DFT results

formula & space group & method & result \\
\hline
GeLu2MgO6 & R3 & DFT (r2SCAN) & unit-cell volume (hexagonal axes, Z = 3) 332.4 Å³ \\
CdHg6SeS6 & Imm2 & PET-OMat-S+D3(BJ) (machine-learned potential) & unit-cell volume (28 atoms) 736.5 Å³ \\